DFT results

Q: What does DFT (r2SCAN) give for orthorhombic Ca₄Au₃In (Pmm2, No. 25)?
A: The free-carrier plasma energy without interband screening is 3.80 eV, the smallest principal Drude plasma energy ħω_p is 2.80 eV, the lowest bulk plasmon energy is 8.34 eV, the plasmonic quality factor −ε_1/ε_2 at 633 nm is 1.1, the solar absorptance at zero transmittance is 35 % and the T_lum (film thickness 10 nm) is 50 %.

Task: estimate the DFT (r2SCAN) result for trigonal CaMgAu₂Zn₂ (P-3m1, No. 164).
Answer: free-carrier plasma energy without interband screening 6.57 eV, smallest principal Drude plasma energy ħω_p 5.56 eV, lowest bulk plasmon energy 8.64 eV, plasmonic quality factor −ε_1/ε_2 at 633 nm 1.0, solar absorptance at zero transmittance 29 % and T_lum (film thickness 10 nm) 40 %

Task: estimate the DFT (r2SCAN) result for Ca3Cu7Ag2 (R-3m).
Answer: free-carrier plasma energy without interband screening 4.46 eV, smallest principal Drude plasma energy ħω_p 4.31 eV, lowest bulk plasmon energy 8.96 eV, plasmonic quality factor −ε_1/ε_2 at 633 nm 1.6, solar absorptance at zero transmittance 25 % and T_lum (film thickness 10 nm) 45 %

Q: What does DFT (r2SCAN) give for orthorhombic WPt₂Ge₃ (Pmc2₁, No. 26)?
A: The free-carrier plasma energy without interband screening is 3.57 eV, the smallest principal Drude plasma energy ħω_p is 2.44 eV, the lowest bulk plasmon energy is 19.94 eV, the solar absorptance at zero transmittance is 51 %, the T_lum (film thickness 10 nm) is 22 % and the width of the hyperbolic frequency range is 0.00 eV.